crystal; space group; system; method; remark; result
SrCa2Se3; P-3m1; interstitial Ca, in the growth that favours it most; r2SCAN+rVV10 with HSE06 band edges; -; defect formation energy at mid-gap 1.63 eV
LaRhAsO; P4/nmm, no. 129; lead on the arsenic site, substitution level 1/8; r2SCAN+SOC; -; electronic density of states near the Fermi level (within about 0.4 eV) 0.397 states/eV per atom
largely disordered CrY electrode on Al2O3; -; -; r2SCAN with HSE06 band edges; "a learned potential made the glass; doubtful"; Schottky barrier to the valence band 5.297 eV
Co3Cu4(110) slab; Imm2, no. 44; t_film = 10.1 Å; r2SCAN+rVV10; doubtful: it includes the strain energy of another functional's geometry; specific surface energy 2.08 J/m²
InZr5S8; C2/m, no. 12; -; r2SCAN; -; formation energy from the elements -1.66 eV/atom
Ba2VInAl2S8; P-42m, no. 111; cell parameters taken from Sr2VInAl2S8; HSE06; -; "average nearest-neighbor distance 2.403 Å; mean distance between the barium site and the 8 closest atoms 3.168 Å"
GaAlP2; R3m; P on Ga's site; HSE06; -; "charge-state transition level (2+/+) referenced to the VBM 1.24 eV; charge-state transition level (2+/+) under the CBM 1.02 eV; charge-state transition level (+/0) referenced to the VBM 1.28 eV; charge-state transition level (+/0) under the CBM 0.98 eV; charge-state transition level (0/−) referenced to the VBM 2.21 eV; charge-state transition level (0/−) under the CBM 0.05 eV"
4H-SiC; -; complex formed by boron on the silicon site and boron on the silicon site; HSE06; -; "charge-state transition level (0/−) referenced to the VBM 0.95 eV; charge-state transition level (0/−) under the CBM 2.19 eV; charge-state transition level (−/2−) referenced to the VBM 1.12 eV; charge-state transition level (−/2−) under the CBM 2.02 eV"